Simulation summary

* CdCo2F6 (P-31m): r2SCAN+U Neel temperature 11 K, mean field temperature 19 K, Curie Weiss temperature 15 K, magnon bandwidth 6.4 meV, fastest magnon speed 0.31 km/s, slowest magnon speed 0.22 km/s
* orthorhombic MgCoCrS₄ (No. 74): r2SCAN Neel temperature 49 K, mean field temperature 93 K, Curie Weiss temperature 30 K, magnon bandwidth 33 meV, fastest magnon speed 4.2 km/s, slowest magnon speed 1.9 km/s
* MnGeO3 (C2/c): r2SCAN+U Neel temperature 34 K, mean field temperature 60 K, Curie Weiss temperature -72 K, magnon bandwidth 7.6 meV, fastest magnon speed 2.1 km/s, slowest magnon speed 0.29 km/s; vs observed: MnGeO3 (ilmenite, R-3): Curie-Weiss temperature = -245 K (dc susceptibility); MnGeO3 (orthopyroxene (enstatite type), Pbca): Néel temperature = 10.9 K (magnetoelectric effect)
* monoclinic AgMnAs₂O₇ (No. 5): r2SCAN+U Neel temperature 18 K, mean field temperature 24 K, Curie Weiss temperature 17 K, magnon bandwidth 5.7 meV, fastest magnon speed 0.79 km/s, slowest magnon speed 0.54 km/s